At the DFT-r2SCAN level, Y2PtAu3 (space group Pmm2) shows a hull distance of 120 meV atom⁻¹, a cohesive energy E_c of 4.90 eV per atom, a N(E_F) of 0.62 per eV per atom, an unrenormalized Sommerfeld coefficient γ_0 of 8.70 mJ/(mol K²), a crystal density of 12.44 g/cc and a formation energy per atom including spin-orbit coupling of -0.878 eV per atom.
At the DFT-r2SCAN level, YSc3Mg3 (space group P63/m) shows a hull distance of 64 meV atom⁻¹, a cohesive energy E_c of 3.04 eV per atom, a N(E_F) of 0.84 per eV per atom, an unrenormalized Sommerfeld coefficient γ_0 of 13.79 mJ/(mol K²) and a crystal density of 2.80 g/cc.
At the DFT-r2SCAN level, HfAgGe (space group I4/mmm) shows a hull distance of 64 meV atom⁻¹, a cohesive energy E_c of 4.77 eV per atom, a N(E_F) of 0.23 per eV per atom, an unrenormalized Sommerfeld coefficient γ_0 of 1.65 mJ/(mol K²), a crystal density of 11 g/cc and a formation energy per atom including spin-orbit coupling of -0.397 eV per atom.
At the DFT-r2SCAN level, ZrRhIn5 (space group P4/mmm) shows a hull distance of 5 meV atom⁻¹, a cohesive energy E_c of 3.70 eV per atom, a N(E_F) of 0.36 per eV per atom, an unrenormalized Sommerfeld coefficient γ_0 of 5.95 mJ/(mol K²) and a crystal density of 8.42 g/cc.